{"compound": "AgCuInGaSe4", "space_group": "I-4", "method": "r2SCAN+rVV10", "unit-cell volume [Å³]": 389.4, "number of formula units Z": 2}